* Ni9CuSn2 (P4/mmm): r2SCAN net magnetic moment 2.81 μB per formula unit
* C2H2NI (C2/m): r2SCAN+D4 magnetic moment per formula unit 0.00 μB